Calculated properties

| formula | space group | functional | mixing energy relative to CsBr2 and RbBr2 in the C2/m structure [meV atom⁻¹] |
|---|---|---|---|
| CsRbBr4 | C2/m | r2SCAN+SOC | 2.935 |